Calculated properties

At the r²SCAN level, O₆RhTeY (P3̄1c) shows a heat capacity at 50 K and constant volume of 19.8 J/(mol K), a heat capacity at 100 K and constant volume of 60.3 J/(mol K), a heat capacity at 200 K and constant volume of 125.1 J/(mol K), a heat capacity at 298 K and constant volume of 164.7 J/(mol K), a heat capacity at 600 K and constant volume of 206.1 J/(mol K) and a heat capacity at 1000 K and constant volume of 217.8 J/(mol K). At the r²SCAN level, Y3NiAlS7 (P63) shows a heat capacity at 50 K and constant volume of 59 J/(mol K), a heat capacity at 100 K and constant volume of 154 J/(mol K), a heat capacity at 200 K and constant volume of 240 J/(mol K), a heat capacity at 298 K and constant volume of 269 J/(mol K), a heat capacity at 600 K and constant volume of 292 J/(mol K) and a heat capacity at 1000 K and constant volume of 296 J/(mol K). At the r²SCAN level, BaCr₄S₇ (P2₁/c) shows a heat capacity at 50 K and constant volume of 54 J/(mol K), a heat capacity at 100 K and constant volume of 139 J/(mol K), a heat capacity at 200 K and constant volume of 235 J/(mol K), a heat capacity at 298 K and constant volume of 266 J/(mol K), a heat capacity at 600 K and constant volume of 290 J/(mol K) and a heat capacity at 1000 K and constant volume of 296 J/(mol K). According to r²SCAN, BF₄In (Pnma) has a heat capacity at 50 K and constant volume of 57.6 J/(mol K), a heat capacity at 100 K and constant volume of 73.8 J/(mol K), a heat capacity at 200 K and constant volume of 94.2 J/(mol K), a heat capacity at 298 K and constant volume of 109.8 J/(mol K), a heat capacity at 600 K and constant volume of 133.8 J/(mol K) and a heat capacity at 1000 K and constant volume of 143.4 J/(mol K). At the r²SCAN level, Nb₂Ru₃Sn₂ (R3m) shows a heat capacity at 50 K and constant volume of 37.8 J/(mol K), a heat capacity at 100 K and constant volume of 105.0 J/(mol K), a heat capacity at 200 K and constant volume of 151.9 J/(mol K), a heat capacity at 298 K and constant volume of 163.8 J/(mol K), a heat capacity at 600 K and constant volume of 171.5 J/(mol K) and a heat capacity at 1000 K and constant volume of 173.6 J/(mol K). According to r²SCAN, GeNbRh (F4̄3m) has a heat capacity at 50 K and constant volume of 13.2 J/(mol K), a heat capacity at 100 K and constant volume of 41.4 J/(mol K), a heat capacity at 200 K and constant volume of 63.3 J/(mol K), a heat capacity at 298 K and constant volume of 69.3 J/(mol K), a heat capacity at 600 K and constant volume of 73.5 J/(mol K) and a heat capacity at 1000 K and constant volume of 74.4 J/(mol K). At the r²SCAN level, SrLu2O4 (Pnma) shows a heat capacity at 50 K and constant volume of 28.7 J/(mol K), a heat capacity at 100 K and constant volume of 70.0 J/(mol K), a heat capacity at 200 K and constant volume of 122.5 J/(mol K), a heat capacity at 298 K and constant volume of 145.6 J/(mol K), a heat capacity at 600 K and constant volume of 166.6 J/(mol K) and a heat capacity at 1000 K and constant volume of 171.5 J/(mol K). At the r²SCAN level, AsF₇Zn (Imma) shows a heat capacity at 50 K and constant volume of 45.0 J/(mol K), a heat capacity at 100 K and constant volume of 86.4 J/(mol K), a heat capacity at 200 K and constant volume of 144.9 J/(mol K), a heat capacity at 298 K and constant volume of 176.4 J/(mol K), a heat capacity at 600 K and constant volume of 209.7 J/(mol K) and a heat capacity at 1000 K and constant volume of 218.7 J/(mol K).